Calculated properties

We ran r2SCAN meta-GGA on PuScK2O4 in #10 and found that its sizes of spin moments (with spin-orbit coupling, Pu) is 4.15 μB.
When Na3HgF7 in Cm is calculated with r2SCAN meta-GGA, the sizes of spin moments (with spin-orbit coupling, Hg) is 0.52 μB and the net spin moment (with spin-orbit coupling) is 1.94 μB per formula unit.
When K3Cd2PtO6 in C2/m is calculated with r2SCAN meta-GGA, the sizes of spin moments (with spin-orbit coupling, Pt) is 0.21 μB and the net spin moment (with spin-orbit coupling) is 0.69 μB per formula unit.
We ran r2SCAN meta-GGA on Au2CoHf8 in #12 and found that its sizes of spin moments (with spin-orbit coupling, Co) is 1.65 μB.
We ran r2SCAN+U on UBa2Na3O6 in #12 and found that its sizes of spin moments (with spin-orbit coupling, U) is 0.84 μB and its net spin moment (with spin-orbit coupling) is 0.95 μB per formula unit.
When Y2ScSb2 in P4/mbm is calculated with r2SCAN+rVV10, the sizes of spin moments (with spin-orbit coupling, Sc) is 0.24 μB and the net spin moment (with spin-orbit coupling) is 0.88 μB per formula unit.
When Ca2Ni4IrSb3 in P-4m2 is calculated with r2SCAN meta-GGA, the sizes of spin moments (with spin-orbit coupling, Ir) is 0.46 μB and the net spin moment (with spin-orbit coupling) is 1.36 μB per formula unit.
When Mn2TlS4 in #10 is calculated with r2SCAN meta-GGA, the sizes of spin moments (with spin-orbit coupling, Mn) is 3.44 μB and the net spin moment (with spin-orbit coupling) is 6.99 μB per formula unit.
When Ra4RbO5 in #12 is calculated with r2SCAN meta-GGA, the sizes of spin moments (with spin-orbit coupling, O) is 0.17 μB and the net spin moment (with spin-orbit coupling) is 0.86 μB per formula unit.
We ran r2SCAN meta-GGA on CuNa4TeO6 in #15 and found that its sizes of spin moments (with spin-orbit coupling, Cu) is 0.64 μB and its net spin moment (with spin-orbit coupling) is 1.00 μB per formula unit.
When PtFe2 in #227 is calculated with r2SCAN meta-GGA, the sizes of spin moments (with spin-orbit coupling, Fe) is 2.91 μB, the sizes of spin moments (with spin-orbit coupling, Pt) is 0.36 μB and the net spin moment (with spin-orbit coupling) is 6.00 μB per formula unit.
When WVLi2O6 in #1 is calculated with r2SCAN+U, the sizes of spin moments (with spin-orbit coupling, V) is 0.71 μB.
We ran r2SCAN meta-GGA on AlMn4W in #216 and found that its sizes of spin moments (with spin-orbit coupling, Mn) is 2.01 μB.
When Gd2RaSi3O10 in #11 is calculated with r2SCAN meta-GGA, the sizes of spin moments (with spin-orbit coupling, Gd) is 6.81 μB.
We ran r2SCAN meta-GGA on Hf2CrK2S6 in #12 and found that its sizes of spin moments (with spin-orbit coupling, Cr) is 3.36 μB.
We ran r2SCAN+rVV10 on Np2ZnRb2S6 in #12 and found that its sizes of spin moments (with spin-orbit coupling, Np) is 2.75 μB.
When NpIn2Ba3O9 in #164 is calculated with r2SCAN+U, the sizes of spin moments (with spin-orbit coupling, Np) is 0.97 μB.
We ran r2SCAN+rVV10 on PaI4 in #15 and found that its sizes of spin moments (with spin-orbit coupling, Pa) is 0.93 μB.
When Cr4WV5 in #123 is calculated with r2SCAN meta-GGA, the sizes of spin moments (with spin-orbit coupling, Cr) is 1.67 μB.
We ran r2SCAN+rVV10 on PuLi2RbI6 in #146 and found that its sizes of spin moments (with spin-orbit coupling, Pu) is 4.76 μB and its net spin moment (with spin-orbit coupling) is 4.87 μB per formula unit.
We ran r2SCAN meta-GGA on Pt8Pd3Rh in #1 and found that its sizes of spin moments (with spin-orbit coupling, Rh) is 0.79 μB, its sizes of spin moments (with spin-orbit coupling, Pd) is 0.20 μB, its sizes of spin moments (with spin-orbit coupling, Pt) is 0.23 μB and its net spin moment (with spin-orbit coupling) is 3.15 μB per formula unit.
We ran r2SCAN meta-GGA on TaCo2Rh in P4/mmm and found that its sizes of spin moments (with spin-orbit coupling, Ta) is 0.29 μB, its sizes of spin moments (with spin-orbit coupling, Co) is 1.23 μB and its net spin moment (with spin-orbit coupling) is 1.82 μB per formula unit.
We ran r2SCAN meta-GGA on AlTaCo2 in #123 and found that its sizes of spin moments (with spin-orbit coupling, Co) is 1.20 μB and its net spin moment (with spin-orbit coupling) is 2.12 μB per formula unit.
When Ir3Rh4Fe2 in #12 is calculated with r2SCAN meta-GGA, the sizes of spin moments (with spin-orbit coupling, Fe) is 3.25 μB.
We ran r2SCAN meta-GGA on HfMnZnS4 in #74 and found that its sizes of spin moments (with spin-orbit coupling, Mn) is 4.28 μB.
When AuCo3Sb12 in #148 is calculated with r2SCAN+rVV10, the sizes of spin moments (with spin-orbit coupling, Co) is 0.40 μB and the net spin moment (with spin-orbit coupling) is 1.14 μB per formula unit.
When IrFeK2O6 in #225 is calculated with r2SCAN+U, the sizes of spin moments (with spin-orbit coupling, Fe) is 3.91 μB and the sizes of spin moments (with spin-orbit coupling, Ir) is 0.49 μB.
When Ta2MnO6 in #162 is calculated with r2SCAN+U, the sizes of spin moments (with spin-orbit coupling, Mn) is 4.34 μB.
When IrMn2Ge in #123 is calculated with r2SCAN meta-GGA, the sizes of spin moments (with spin-orbit coupling, Mn) is 3.68 μB.
When SnAgLa2 in #225 is calculated with r2SCAN meta-GGA, the sizes of spin moments (with spin-orbit coupling, La) is 0.23 μB and the net spin moment (with spin-orbit coupling) is 0.96 μB per formula unit.
When CrPb4Sb3O13 in #160 is calculated with r2SCAN+U, the sizes of spin moments (with spin-orbit coupling, Cr) is 2.46 μB.
When PtCoZrMg in #216 is calculated with r2SCAN meta-GGA, the sizes of spin moments (with spin-orbit coupling, Co) is 1.61 μB.